Computed values

Formula & Space group & Functional & Result \\
\hline
rhombohedral Nb$_{4}$Pt & No. 166 & r²SCAN & cell volume (hexagonal axes, Z = 3) 260.0 Å³ \\
BaMnTc2O6 & P42mc & r²SCAN+U & cell volume 482.8 Å³; number of formula units Z 4; volume per atom 12.07 Å³ \\
tetragonal Hf$_{4}$CN$_{2}$ & No. 119 & PBEsol & cell volume 186.2 Å³; number of atoms in the cell 14 \\
hexagonal CaGe$_{2}$Si$_{2}$ & No. 194 & PET-OMAD-S (machine-learned potential) & cell volume 200.4 Å³; number of formula units Z 2; volume per atom 20.04 Å³ \\
tetragonal SrRhGeSi$_{2}$ & No. 107 & SCAN+rVV10 & cell volume (10 atoms) 183.6 Å³; volume per atom 18.36 Å³ \\
hexagonal HfWN$_{2}$ & No. 187 & vdW-DF-cx & cell volume 43.26 Å³; number of atoms in the cell 4 \\
triclinic Be$_{12}$Sb$_{4}$O$_{21}$ & No. 1 & r²SCAN & cell volume 341.9 Å³; number of formula units Z 1 \\
Ba6PuO8 & Fm-3m & r²SCAN & cell volume 1292 Å³; number of formula units Z 4 \\
monoclinic Ba$_{2}$PbTeO$_{6}$ & No. 12 & HSE06 & cell volume (Z = 2) 323.2 Å³ \\
CsAgMgTe2 & I-4m2 & PET-OMat-S+D3(BJ) (machine-learned potential) & cell volume 323.2 Å³; number of atoms in the cell 10; volume per atom 32.32 Å³ \\
rhombohedral InGaSe$_{3}$ & No. 160 & r²SCAN+D3(BJ) & cell volume (hexagonal axes) 352.2 Å³; number of atoms in the cell 15; volume per atom 23.48 Å³ \\
orthorhombic TiNi$_{5}$ & No. 65 & r²SCAN & cell volume (Z = 2) 132.8 Å³; volume per atom 11.07 Å³ \\
rhombohedral Pt$_{3}$Ag$_{5}$ & No. 166 & optB88-vdW & cell volume (hexagonal axes) 400.0 Å³; number of formula units Z 3; volume per atom 16.67 Å³ \\
monoclinic CdZn$_{3}$O$_{4}$ & No. 8 & PBE+D3(BJ) & cell volume 421.8 Å³; number of formula units Z 4 \\
triclinic Mg$_{3}$CdHg$_{2}$Se$_{2}$Te$_{4}$ & No. 1 & r²SCAN & cell volume (Z = 1) 384.8 Å³ \\
In3Ga4P6As & R3m & r²SCAN+D3(BJ) & cell volume (hexagonal axes, 42 atoms) 950.1 Å³ \\
trigonal NiIrCl$_{5}$ & No. 147 & r²SCAN+U+rVV10 & cell volume 888.7 Å³; number of atoms in the cell 42 \\
cubic ScCu$_{4}$Al & No. 216 & SCAN+rVV10 & cell volume 319.6 Å³; number of formula units Z 4 \\
orthorhombic Y$_{3}$Al$_{2}$N$_{5}$ & No. 71 & r²SCAN & cell volume 248.9 Å³; number of atoms in the cell 20 \\
InGaAsBi & Pmm2 & PBE & cell volume 125.7 Å³; number of formula units Z 1 \\
HfS & P63/mmc & r²SCAN & cell volume (Z = 2) 67.81 Å³ \\
rhombohedral Ti$_{3}$WC$_{3}$N & No. 160 & GFN1-xTB (tight binding) & cell volume (hexagonal axes) 226.8 Å³; number of atoms in the cell 24 \\
rhombohedral In$_{2}$Al$_{2}$As$_{3}$Sb & No. 160 & PBEsol & cell volume (hexagonal axes) 645.3 Å³; number of formula units Z 3; volume per atom 26.89 Å³ \\
hexagonal Cs$_{4}$K$_{2}$SbP & No. 187 & PET-OMAD-S+D3(BJ) (machine-learned potential) & cell volume 324.3 Å³; number of atoms in the cell 8; volume per atom 40.54 Å³ \\
orthorhombic Zr$_{2}$IrNi & No. 38 & PBEsol & cell volume 137.7 Å³; number of formula units Z 2; volume per atom 17.21 Å³ \\
Ba3ZrTi2S9 & P4mm & PBEsol & cell volume (Z = 1) 339.9 Å³ \\
TaNbMo2Co12 & P-6m2 & PBE & cell volume 187.8 Å³; number of atoms in the cell 16 \\
monoclinic CuInTe$_{2}$ (copper indium ditelluride) & No. 8 & BEEF-vdW & cell volume 256.9 Å³; number of atoms in the cell 8 \\
Ti5Fe4Rh & P4/mmm & PBEsol & cell volume (10 atoms) 128.1 Å³ \\
tetragonal AuIn$_{7}$Te$_{4}$Se$_{16}$ & No. 82 & r²SCAN+rVV10 & cell volume (Z = 2) 1581 Å³; volume per atom 28.24 Å³ \\
MgPb2P2 & R-3m & r²SCAN & cell volume (hexagonal axes) 384.4 Å³; number of formula units Z 3 \\
monoclinic CuPtS$_{2}$ & No. 10 & r²SCAN & cell volume 70.72 Å³; number of atoms in the cell 4; volume per atom 17.68 Å³ \\